Calculated properties

Ba-Ca compound BaCa$_4$ [R$\bar{3}$m]
functional: r²SCAN
nearest-neighbour spacing d(Ca–Ca): 3.97 Å
nearest-neighbour spacing d(Ba–Ba): 4.03 Å

La-Rh-Bi compound LaRh$_2$Bi$_3$ [Pmc2$_1$]
functional: r²SCAN
shortest Rh–Bi bond length: 2.76 Å
shortest La–Rh bond length: 2.78 Å